Simulation summary

BeZnSe2 (R3m) by PBEsol -> unit cell volume (hexagonal axes, Z = 3) 235.0 Å³
Hf2MnGa2 (C2/m) by r²SCAN -> volume of the conventional unit cell (Z = 4) 352.6 Å³
KNbI6 (F-43m) by r2SCAN+rVV10 -> unit-cell volume 1422 Å³, number of formula units Z 4, volume per atom 44.43 Å³
BiIn3Te2 (I4/mmm) by r2SCAN+rVV10 -> unit cell volume (Z = 2) 357.5 Å³
PdPt2Al2 (P4/mbm) by r²SCAN -> volume of the unit cell (Z = 2) 149.8 Å³
cubic cadmium sulphide (F-43m) by PBEsol -> cell volume V (8 atoms) 197.1 Å³
Co2Pd3Mn4 (C2/m) by PET-OMat-S (machine-learned potential) -> volume of the unit cell 246.3 Å³, number of atoms in the cell 18
MgInGaSiO6 (R3) by PBEsol -> unit cell volume (hexagonal axes, Z = 3) 296.6 Å³